Computed values

Task: estimate the r2SCAN meta-GGA result for ZrIrGe (zirconium iridium germanide) [Pnma].
Answer: enthalpy of formation -0.97 eV per atom